[DFT-r2SCAN] In3AlCu2Ag in Amm2: unit cell volume = 520.0 Å³, number of formula units Z = 4